First-principles data

Ba2FeInO5 in No. 36 / r²SCAN+U / bulk modulus: 81 GPa
Sr2PaScSb4 in P2/m / r²SCAN+rVV10 / electron density of states mass: 0.66 m_e / effective density of conduction states at 300 K: 1.3e+19 per cm³ / distance to the next conduction band: 0.00 eV / hole mass: 0.71 m_e / hole density of states mass: 1.4 m_e / effective density of valence states at 300 K: 4.1e+19 per cm³
Ca6ZrS8 in No. 225, holes / r²SCAN+SOC / Seebeck coefficient at 900 K (doping 1e+18 per cm³): 748 μV/K / Seebeck coefficient at 900 K (doping 1e+19 per cm³): 549 μV/K / Seebeck coefficient at 900 K (doping 1e+20 per cm³): 353 μV/K / Seebeck coefficient at 900 K (doping 1e+21 per cm³): 168 μV/K
Hf3Ru2Cu in No. 123 / PBEsol / density of states within about 0.2 eV of the Fermi level: 0.517 states/eV per atom / shear modulus (Hill average): 81.33 GPa / Young's modulus (Hill average): 212.4 GPa / elastic constant C11: 320.1 GPa / elastic constant C12: 122.7 GPa / elastic constant C13: 124.2 GPa
TlNbOBr4 in No. 5 / r²SCAN+rVV10 / electrons per atom (filled shells, Tl 6s): 1.9 / band centre from the valence band top (filled shells, Tl 6s): -3.54 eV / electrons per atom (filled shells, Tl 6p): 0.6 / band centre from the valence band top (filled shells, Tl 6p): -2.51 eV / electrons per atom (filled shells, Nb 4d): 3.0 / band centre from the valence band top (filled shells, Nb 4d): -3.71 eV
ScSi2 in No. 11, on the lattice of TiSi2 / HSE06 / lowest optical phonon at the zone centre (negative if imaginary): 202.9 cm⁻¹
K2Hf(PO4)2 in No. 147 / r2SCAN / mean Bader charge (K): 0.89 e / mean Bader charge (Hf): 2.85 e / mean Bader charge (P): 3.88 e / mean Bader charge (O): -1.55 e
ordered Hf0.5Zr1.5N in No. 164 / r2SCAN / shear modulus: 82 GPa / Young's modulus: 210 GPa